Computed values

Fe4C in P6122
functional: r²SCAN
mass density: 7.36 g cm⁻³
energy relative to competing phases: 153 meV/atom
energy of cohesion: 5.10 eV/atom
density of states at the Fermi level: 0.66 per eV per atom

Cr1 Fe1 Mg1 O4 in Imma, No. 74
functional: r2SCAN+U
mass density: 4.39 g cm⁻³
energy relative to competing phases: 21 meV/atom

amorphous Hf56Si30Al14 oxide
functional: r2SCAN+rVV10
remark: a learned potential made the glass
ρ: 6.367 g cm⁻³
Young's modulus: 115.703 GPa
mean cation coordination number: 5.271
average bond length d_avg: 1.956 angstrom
formation energy E_f: -3.396 eV/atom

Mn3Ir4Ge in R-3m
functional: r²SCAN
mass density: 14.81 g cm⁻³
energy relative to competing phases: 127 meV/atom
energy of cohesion: 5.57 eV/atom
density of states at the Fermi level: 0.41 per eV per atom

Ba1 Cu2 Ge1 S4 in P3121, No. 152
functional: r²SCAN
mass density: 4.47 g cm⁻³
energy relative to competing phases: -3 meV/atom
energy of cohesion: 4.16 eV/atom
lab value: Ba1 Cu2 Ge1 S4 (trigonal): density 4.32 g/cm³ (directly measured, not X-ray)

K1 Sb1 Se2 in C2/c, No. 15
functional: r²SCAN
mass density: 3.95 g cm⁻³
energy relative to competing phases: -22 meV/atom
energy of cohesion: 2.94 eV/atom

a-Ge0.21Sb0.23Te0.56
functional: r2SCAN+rVV10
remark: a learned potential made the glass
ρ: 5.74 g cm⁻³

Bi1 S1 Sb1 Te2 in R3m, No. 160
functional: r2SCAN+D4
mass density: 6.57 g cm⁻³
energy relative to competing phases: 5 meV/atom